orthorhombic Cs2GaTiS4 [Fddd] by r2SCAN+rVV10 => density of states effective mass for electrons 7.9 m_0, conduction band effective density of states N_c at 300 K 5.6e+20 cm⁻³, separation between the lowest conduction band and the next one of the same spin 0.00 eV, effective hole mass 26 m_0, density of states effective mass of holes 17 m_0, effective density of states in the valence band at 300 K 1.8e+21 cm⁻³
orthorhombic copper zinc silicon selenide [Pmn21], at a temperature of 300 K by r2SCAN => frequency below which phonons contribute 50% of κ_L 32 cm^-1, frequency below which phonons contribute 90% of κ_L 61 cm^-1
orthorhombic Sn3VO5 [Pmmn] by r2SCAN => theoretical E_g^dir 1.69 eV
InAsTe3 [P21/m], holes by HSE06 + SOC => thermoelectric power at 900 K and a carrier density of 1e+18 cm⁻³ -88 uV/K, thermoelectric power at 900 K and a carrier density of 1e+19 cm⁻³ -74 uV/K, thermoelectric power at 900 K and a carrier density of 1e+20 cm⁻³ 80 uV/K, thermoelectric power at 900 K and a carrier density of 1e+21 cm⁻³ 146 uV/K